Simulation summary

Crystal & Symmetry & System & Method & Intragrain lattice thermal conductivity along a for a grain size of 100 nm [W/m-K] & Single-grain lattice thermal conductivity κ$_l$ (b axis, 100 nm grain) [W/m-K] & κ$_L$ along c in a single 100 nm grain [W/m-K] \\
\hline
BaMg2P2 & P-3m1 & at 300 K & r2SCAN+rVV10 & 4.8 & 4.8 & 2.4 \\